DFT results

Task: estimate the HSE06, on the structure from r²SCAN+U result for Cu2CdO4 [I4_1/a, No. 88].
Answer: high-frequency dielectric constant (HSE06) 7.40